Ba3La2Cr2Ti3O15 [Cmmm]; r²SCAN+U; 5p-projected electron count per Ba site in the occupied bands: 5.9; band center ε_5p − E_VBM of occupied Ba states: -11.01 eV; 5d-projected electron count per La site in the occupied bands: 1.1; band center ε_5d − E_VBM of occupied La states: -3.42 eV; 4f-projected electron count per La site in the occupied bands: 0.2; band center ε_4f − E_VBM of occupied La states: -2.38 eV
NiMnSe4 [P2/m]; r²SCAN + spin-orbit coupling; magnetic anisotropy energy density: 0.11 MJ/m³
BaCd2AuZn [I4mm]; MS-B86bl; density of states within about 0.2 eV of the Fermi energy: 0.606 states/eV per atom
MnGa2PuO8 [Cmmm]; r2SCAN meta-GGA; distance between the nearest manganese and oxygen atoms: 1.89 Å; distance between the nearest gallium and oxygen atoms: 1.93 Å; distance between the nearest plutonium and oxygen atoms: 2.04 Å